Computed values

crystal; space group; functional; result
BaPbTiNbO6; I4/mmm; r²SCAN; "unit cell volume 523.1 Å³; number of atoms in the cell 40"
Y3As2Se; C2/m; OFR2; "unit cell volume 284.6 Å³; number of atoms in the cell 12; volume per atom 23.72 Å³"
Gd5Ru2P5; I4/mmm; r²SCAN; "unit cell volume 516.5 Å³; number of formula units Z 2"
Cu(HSO4)2 (copper(II) hydrogen sulfate); P21/c; r²SCAN+U+rVV10; unit cell volume (26 atoms) 278.2 Å³
AuCuSn8; C222; RPBE; "unit cell volume (Z = 2) 534.5 Å³; volume per atom 26.73 Å³"
Ra2MnCl6; P21/c; r²SCAN+U+rVV10; "unit cell volume 524.5 Å³; number of formula units Z 2"
Ga8Te2Se3S3; P3m1; MACE-MPA-0+D3(BJ) (machine-learned potential); "unit cell volume 399.2 Å³; number of formula units Z 1; volume per atom 24.95 Å³"
Pb3Sn2Se5; Immm; PET-MAD-S 1.6 (machine-learned potential); "unit cell volume 575.6 Å³; number of atoms in the cell 20; volume per atom 28.78 Å³"